Simulation summary

Calculations on amorphous Ge24Sb8S50Te18 with r²SCAN+rVV10 (remark: a learned potential made the glass; this method failed its lab check; its conductivities tend to be low) yield a κ_AF at 600 K of 0.172 W m-1 K-1.

Calculations on amorphous Sb57Te18Se14In11 with r²SCAN+rVV10 (remark: a learned potential made the glass; this method failed its lab check; its conductivities tend to be low) yield a κ_AF at 100 K of 0.172 W m-1 K-1, a κ_AF at 150 K of 0.180 W m-1 K-1, a κ_AF at 200 K of 0.183 W m-1 K-1, a κ_AF at 250 K of 0.184 W m-1 K-1, a κ_AF at 400 K of 0.186 W m-1 K-1 and a κ_AF at 500 K of 0.186 W m-1 K-1.

Calculations on amorphous HfO2-Al2O3-TiO2 (30.5 mol% TiO2 and 22 mol% Al2O3, balance HfO2) with r²SCAN+rVV10 (remark: a learned potential made the glass; this method failed its lab check; its conductivities tend to be low) yield a κ_AF at 100 K of 0.404 W m-1 K-1, a κ_AF at 150 K of 0.608 W m-1 K-1, a κ_AF at 200 K of 0.770 W m-1 K-1, a κ_AF at 250 K of 0.891 W m-1 K-1, a κ_AF at 400 K of 1.10 W m-1 K-1 and a κ_AF at 500 K of 1.16 W m-1 K-1.

Calculations on amorphous HfO2-SiO2-ZrO2 (30 mol% SiO2 and 11 mol% ZrO2, balance HfO2) with r²SCAN+rVV10 (remark: a learned potential made the glass; this method failed its lab check; its conductivities tend to be low) yield a κ_AF at 100 K of 0.351 W m-1 K-1, a κ_AF at 150 K of 0.481 W m-1 K-1, a κ_AF at 200 K of 0.579 W m-1 K-1, a κ_AF at 250 K of 0.651 W m-1 K-1, a κ_AF at 400 K of 0.773 W m-1 K-1 and a κ_AF at 500 K of 0.813 W m-1 K-1.